At the r²SCAN level, Ba3Zn2O5 (Pbcn) shows a unit cell volume of 696.4 Å³, a number of atoms in the cell of 40 and a volume per atom of 17.41 Å³.
At the GGA-PBE level, C16 Al2Cu shows a unit cell volume of 178.9 Å³, a number of formula units Z of 4 and a volume per atom of 14.91 Å³.